Simulation summary

V2MoAu, film, in (100) orientation,, about 9 Å thick (on the ordered crystal's own axes), with Ag for the outermost Au
functional: PBEsol
near-Fermi-level density of states (DOS, window half-width ≈ 0.2 eV): 0.855 states/eV per atom
electron spin polarization in an energy window around E_F: 13.66 %
largest on-site spin moment: 1.887 μB